Crystal & Symmetry & Theory & Result \\
\hline
C8H16Au2N8Zn & C2/m & r2SCAN+rVV10 & electron density-of-states effective mass 1.4 m₀; effective conduction band density of states (300 K) 3.9e+19 cm^-3; energy of the next conduction band above the lowest one 1.13 eV; hole effective mass m$_p$* 0.48 m₀; hole density-of-states effective mass 2.4 m₀; effective valence band density of states (300 K) 9.4e+19 cm^-3 \\
SrCaPdZn & R3m, rhombohedral & r2SCAN+rVV10 & intraband plasma frequency 4.19 eV; v$_F$,rms 6.17 ×10⁵ m/s; ρλ 18.7 ×10⁻¹⁶ Ω m²; lowest Drude plasma frequency 4.04 eV; ħω_p (max) 4.26 eV; ρλ product along the best axis 18.2 ×10⁻¹⁶ Ω m² \\